Simulation summary

* ZrTiN (Pmn2$_1$, orthorhombic): PET-OMat-S (machine-learned potential) modulus of rigidity (Hill average) 106.5 GPa, Hill-averaged Young's modulus 266.5 GPa, Poisson's ratio (Hill) 0.251, polycrystalline P-wave velocity 7.360 km/s, polycrystalline transverse sound velocity 4.246 km/s, Θ$_D$ (elastic) 577.7 K
* wurtzite silicon carbide, biaxial ε$_∥$ = -1.5%, (0001) plane: GFN1-xTB (tight binding) computed E$_g$^dir 4.133 eV [observed: unstrained SiC (cubic, F-43m): smallest direct gap 6.0 eV (300 K)]
* Li$_4$LaAl$_8$ (I4/mmm, tetragonal): PBE enthalpy of formation -0.23 eV/atom
* TmPt$_2$Al (P6$_3$/mmc, hexagonal): r2SCAN mean atomic volume 18.1 A^3/atom
* TiTaAl$_2$ (P4/mmm, tetragonal): PBE (remark: without LO-TO splitting) highest phonon wavenumber at q = 0 (without LO–TO splitting) 302 cm^-1
* Lu$_7$Ru$_2$Te$_2$ (Imm2, orthorhombic): r2SCAN mass density 10.24 g cm⁻³, decomposition energy (negative if stable) -34 meV per atom, cohesion energy 5.08 eV/atom, DOS(E$_F$) 0.47 per eV per atom
* CaFe$_4$Sb$_{12}$ (Im-3, cubic): r2SCAN mean atomic volume 22.9 A^3/atom
* HfRu$_{11}$ (P-62m, hexagonal): r2SCAN mass density 12.73 g cm⁻³, decomposition energy (negative if stable) 112 meV per atom, cohesion energy 6.33 eV/atom, DOS(E$_F$) 1.00 per eV per atom
* RbMnF5 (P4/mmm): r2SCAN+U largest atomic magnetic moment 2.44 μB, saturation magnetization 0.00 T, energy advantage of parallel spin alignment over the best alternative arrangement -8.4 meV per magnetic atom
* ZrV2H3 (R-3m), element: H: a learned potential, harmonic, on a structure that the potential relaxed and DFT didn't MLIP-predicted lowest ω$_{opt}$(Γ) (< 0 if imaginary) 153 cm^-1, MLIP highest zone-center phonon frequency without the non-analytical correction 1614 cm^-1, lowest phonon frequency at cell-doubling wavevectors from a machine-learning potential (negative if imaginary) 109 cm^-1, wavenumber of the largest imaginary mode from a machine-learned force field (written as negative, 0 if absent) 0 cm^-1, maximum phonon frequency (machine-learning potential) 1614 cm^-1, ⟨ω$_{ph}$⟩ (ML potential) 786 cm^-1
* YLi$_2$B$_2$C (I4/mmm, tetragonal): PBEsol (remark: without LO-TO splitting) highest phonon wavenumber at q = 0 (without LO–TO splitting) 1404 cm^-1
* NaCoSe$_2$ (P-3m1, trigonal): r2SCAN mean atomic volume 18.8 A^3/atom
* Rb$_2$HgO$_2$ (I4/mmm, tetragonal): HSE06 net magnetization 0.00 μB/atom
* Cs$_3$I$_2$ (R-3m, rhombohedral): vdW-DF3-opt2 exfoliation energy per unit area 14.5 meV/Å^2
* CoIrP (F-43m, cubic): r2SCAN, for the best-conducting or the mean polarisation lowest plasmon resonance energy (max-conductivity or avg. polarization) 22.76 eV
* NaScO$_2$ (Fddd, orthorhombic): r2SCAN computed minimum direct energy gap 4.40 eV
* Fe$_5$Al$_4$ (I4/mmm, tetragonal): r2SCAN mass density 5.65 g cm⁻³, cohesion energy 4.37 eV/atom, DOS(E$_F$) 0.524 per eV per atom
* InAl$_2$Sb$_3$ (P3m1, trigonal): r2SCAN+rVV10 (remark: doubtful) density of states within about 0.2 eV of the Fermi energy 0.465 states/eV per atom
* tetragonal lanthanum oxychloride (P4/nmm, tetragonal): PET-OMAD-S (machine-learned potential) lowest optical-branch frequency at the BZ center (negative for an imaginary mode) 56.62 cm^-1
* YWO$_4$ (P-1, triclinic): r2SCANh computed minimum direct energy gap 2.08 eV, mass density 7.16 g cm⁻³, decomposition energy (negative if stable) 96 meV per atom
* NaMg$_2$PBr$_2$ (R-3m, rhombohedral): r2SCAN+rVV10 mass density 2.89 g cm⁻³, decomposition energy (negative if stable) 37 meV per atom, cohesion energy 3.21 eV/atom
* Se$_6$Br$_2$ (C2, monoclinic): r2SCAN+rVV10 enthalpy of formation -0.01 eV/atom
* FeB-type hafnium monosilicide (100) surface, 6.8 Å thick film: r2SCAN average nearest-neighbor distance ⟨d$_{NN}$⟩ 2.528 Å, slab thickness between the outermost nuclei 5.196 Å, closest atom–atom distance 2.417 Å
* chalcopyrite NaPN2 (I-42d): r2SCAN mass density 3.17 g cm⁻³, decomposition energy (negative if stable) -210 meV per atom, cohesion energy 4.31 eV/atom